BaSrPuN3 (space group C2/c)
functional: HSE06
calculated E_gap: 1.1 eV

Br9Cs3Nb2 (space group P63/mmc), (0001) facet, outermost layer Cs, subsurface 3 Br
functional: r2SCAN+rVV10
local magnetic moment of the topmost Nb atoms: 0.59 μB

CeCuGe2 (space group Cmcm)
functional: r2SCAN
remark: One compound that might be among its lowest competing phases, Ce2CuGe6 (structure by analogy, space group Cmce, with 36 atoms in its primitive cell), went uncalculated, so the energy above the hull may be too low
E above hull: 0.0 meV atom⁻¹

Y5Ge13 (space group Cmme), wavelength: 633, thickness: 10
functional: r2SCAN, for the best-conducting or the mean polarisation
energy of the first plasmon for the polarisation of highest conductivity or averaged over polarisations: 15.90 eV

Nb5Se4 (space group I4/m)
functional: r2SCAN
shortest Nb–Se distance: 2.61 angstrom

Cd3S2Se (space group Fdd2)
functional: r2SCAN+rVV10
stiffness coefficient c11: 86.0 GPa
stiffness coefficient c12: 39.1 GPa
stiffness coefficient c13: 54.3 GPa
stiffness coefficient c22: 86.2 GPa
stiffness coefficient c23: 54.4 GPa
stiffness coefficient c33: 70.8 GPa

Ba6Bi2SbAs (space group P21/c)
functional: r2SCAN+rVV10
mean Ba Bader volume: 35.1 Å3
mean Bi Bader volume: 72.2 Å3
mean Sb Bader volume: 61.6 Å3
mean As Bader volume: 49.7 Å3

O8SiZr3 (space group I-42m), hole carriers
functional: HSE06 + spin-orbit coupling
Seebeck coefficient S at T = 900 K and doping concentration 1e+18 cm⁻³: 852 μV/K
Seebeck coefficient S at T = 900 K and doping concentration 1e+19 cm⁻³: 654 μV/K
Seebeck coefficient S at T = 900 K and doping concentration 1e+20 cm⁻³: 456 μV/K
Seebeck coefficient S at T = 900 K and doping concentration 1e+21 cm⁻³: 258 μV/K

SrMn(CO3)2 (space group R-3)
functional: HSE06
optical dielectric constant: 2.73
index of refraction (n): 1.65
birefringence Δn: 0.186
reflectivity below the band gap: 0.061
clamped-ion polarisability: 10.6 Å³ per formula unit

AsMoP (space group Cmc21), biaxially strained by -2.25% in the (001) plane
functional: r2SCAN
lowest zone-center optical phonon frequency (negative if imaginary): 148.7 1/cm

YMgPd2 (space group P4/mmm)
functional: r2SCAN
worst-axis resistivity scaling figure of merit ρ_0 × λ: 13.8 ×10⁻¹⁶ Ω m²

Br6K2RhTl (space group R-3)
functional: r2SCAN+rVV10
effective mass of electrons: 0.60 mₑ

Ba2PdPt2 (space group C2/c)
functional: r2SCAN
N(E_F) with SOC: 0.27 per eV per atom

AlAuCe (space group Pnma)
functional: r2SCAN
magnetization M: 0.4 Bohr magnetons per atom

Ga2Nb (space group I41/amd)
functional: r2SCAN
worst-axis resistivity scaling figure of merit ρ_0 × λ: 42.1 ×10⁻¹⁶ Ω m²

Ge6Ir4Mg (space group I-42m)
functional: r2SCAN
N(E_F) with SOC: 0.13 per eV per atom